Calculated properties

* Sn3GeHfSiN8 (Pm): PW91 (remark: doubtful: it includes the strain energy of another functional's geometry) energy of mixing from Sn3GeSi2N8 and Sn3GeHf2N8 in the Pm structure -8.594 meV/atom